Task: estimate the r2SCAN+U result for AlMoO3 (space group P63/mmc).
Answer: theoretical density 5.37 g/cc and formation energy ΔEcp relative to the most competing phases 15 meV atom⁻¹